PbGe3Si14C2 (Pm) | PET-MAD-S 1.6 (machine-learned potential) | unit-cell volume (20 atoms): 389.5 Å³
Fe2PdAg (P4/mmm) | DFT (r2SCAN) | unit-cell volume (Z = 4): 225.0 Å³
BeCl2 (P-3m1) | r2SCAN+D3(BJ) | unit-cell volume (Z = 1): 51.67 Å³
BeB2N2 (R-3m) | DFT (r2SCAN) | unit-cell volume (hexagonal axes, 15 atoms): 105.6 Å³